DFT results

CsBa$_{2}$Bi$_{2}$O$_{7}$ in I4mm by r²SCAN -> magnetization M 0.00 μ_B/atom
CaY2BeO5 in Pna21 by PBE0 -> magnetization M 0.00 μ_B/atom
BaY$_{6}$Mg$_{2}$O$_{12}$ in P-6 by r²SCAN -> magnetization M 0.00 μ_B/atom
WMn4Al3 in P4/mmm by r²SCAN -> magnetization M 0.00 μ_B/atom
BaTiP2 in P4/nmm by r²SCAN -> magnetization M 0.00 μ_B/atom
CoPtCu(110) slab in I4mm, d$_{slab}$ = 11.3 Å by N12 -> magnetization M 0.65 μ_B/atom
GdAuZn$_{2}$ in Cmcm by r²SCAN -> magnetization M 1.91 μ_B/atom
Co$_{3}$Al$_{4}$ in R3m by WC -> magnetization M 0.43 μ_B/atom
SrCu4TiO(PO4)4 in P4212 by r²SCAN -> magnetization M 0.00 μ_B/atom
Fe$_{2}$TeS$_{6}$ in P4$_{2}$/mnm by GGA-PBEsol -> magnetization M 0.36 μ_B/atom
Tl2UCl6 in P21/c by r2SCAN+U -> magnetization M 0.22 μ_B/atom
TaRhAuMn in I-4m2 by r²SCAN -> magnetization M 0.00 μ_B/atom